Simulation summary

| crystal | symmetry | case | theory | remark | result |
|---|---|---|---|---|---|
| 6H-ZnS | P63mc | Zn on S's site, site 2b at 1/3 2/3 0.96 | HSE06 | further charges may be stable | emission width at 300 K (hole capture at charge +1) 0.43 eV |
| EuAg7ZnIn7Te12Se4 | P1, no. 1 | - | r2SCAN+rVV10 | - | energy of formation -0.5 eV per atom |
| ScTiMo2C3 | Cm, no. 8 | - | r2SCAN | - | bulk modulus 196 GPa |
| zinc blende cadmium sulfide | - | - | r2SCAN+rVV10 | - | largest acousto-optic figure of merit for longitudinal sound 8.02 10⁻¹⁵ s³/kg; largest Brillouin figure n⁷p²/ρv 58.8 10⁻⁹ m² s/kg; change of the mean refractive index with pressure -2.06 10⁻³ per GPa; largest stress-optic coefficient 38.02 per TPa |
| LaPd4Zn | Cmmm, no. 65 | ε_biax = -1.5% in the (100) plane | HSE06 | - | volume 18 Å³ per atom |
| Hf5TaSi4 | P4/m | - | r2SCAN | - | resistivity times mean free path along worst axis 16.0 ×10⁻¹⁶ Ω m² |
| amorphous In–Zn–Sn–Ga–O (23.2 at.% In, 9 at.% Zn, 5.3 at.% Sn, 3.3 at.% Ga and 59.3 at.% O) | - | - | r2SCAN+rVV10 | a learned potential made the glass | Cahill-Pohl minimum thermal conductivity at 300 K 0.89 W/(m K); Cahill-Pohl minimum thermal conductivity at high temperature 0.99 W/(m K); longitudinal speed of sound 4.88 km/s; transverse speed of sound 2.48 km/s |
| GdScO3(100) [Pnma]/LaN(100) [Fm-3m] | - | - | r2SCAN+rVV10 with HSE06 band edges | 4f levels left out | valence offset (film less substrate) -3.00 eV; conduction offset (film less substrate) 2.64 eV |